compound, space group, system, functional, remark, "IP (G0W0, most stable surface) [eV]", surface EA (G0W0) [eV]
MgSr2BaSi2O8, "P-3m1, no. 164", (01-11) slab, band alignment in G0W0 (on r2SCAN's bands), about 2.4 eV more on a face of like energy, 5.79, -2.14